DFT results

[r2SCAN meta-GGA] N₂NaV [No. 122]: formation energy = -0.90 eV/atom
[r2SCAN+rVV10] Cl₈Rb₂Zr [No. 12]: formation energy = -1.89 eV/atom
[r2SCAN+rVV10] C4H16ClI5N8S4 [P21/c]: formation energy = -0.27 eV/atom
[DFT (PBEsol)] HfIn3N4 [Pm-3m]: formation energy = -0.19 eV/atom
[r2SCAN+rVV10] BiCl₈CsZn₂ [No. 148]: formation energy = -1.53 eV/atom
[r2SCAN+rVV10] AsSc₃Se₃ [No. 214]: formation energy = -1.86 eV/atom
[r2SCAN+rVV10] Ac3SnN [Pm-3m]: formation energy = -0.97 eV/atom
[r2SCAN meta-GGA] FeSiZr [No. 62]: formation energy = -0.70 eV/atom